DFT results

At the PBEsol, for the best-conducting or the mean polarisation level, cubic SrLa3Te4 (Pm-3m, No. 221) (wavelength: 555, thickness: 200) (remark: above a zero of ε1 at 1.50 eV that is too damped to count) shows an energy of the lowest plasmon for the best-conducting or the mean polarisation of 10.04 eV.
At the r²SCAN, for the best-conducting or the mean polarisation level, cubic Ca3LaIr (Pm-3m, No. 221) (remark: above a zero of ε1 at 0.56 eV that is too damped to count) shows an energy of the lowest plasmon for the best-conducting or the mean polarisation of 5.92 eV.